Computed values

According to r2SCAN+SOC, C13H12O2S2 (space group P21) has a valence-band spin splitting of 3 meV and a spin splitting Δ_CB of 1 meV.